Computed values

Task: estimate the WC result for rhombohedral GaMnSSb [No. 160] (remark: not the ground state).
Answer: total magnetic moment per atom 1.24 Bohr magnetons per atom

Q: What does r²SCAN, against HSE06's band edges give for interstitial hydrogen in orthorhombic CdCu2Se4Si [No. 31]?
A: The donor ionisation energy (E_C − E_D) is 0.74 eV, the distance of the deepest charge transition level from the closer band edge is 0.74 eV, the acceptor ionization energy ΔE_A from the valence band edge is 0.83 eV and the defect formation energy of interstitial hydrogen in the +1 charge state for E_F at the top of the valence band is 1.05 eV.